Computed values

fluorite-type gadolinium dihydride was studied in DFT-r2SCAN, where its minimum gadolinium–hydrogen bond distance d_min equals 2.29 angstrom.
NpCrNa₂O₆ (P2₁/c, no. 14) was studied in r2SCAN+U, where its minimum chromium–oxygen bond distance d_min equals 1.97 angstrom, its minimum neptunium–oxygen bond distance d_min equals 2.02 angstrom and its minimum sodium–oxygen bond distance d_min equals 2.37 angstrom.